First-principles data

[G0W0@HSE06 with spin-orbit coupling] monoclinic TaSbAs (space group C2/m, No. 12), start: HSE06: G0W0 class margin = 0.72 eV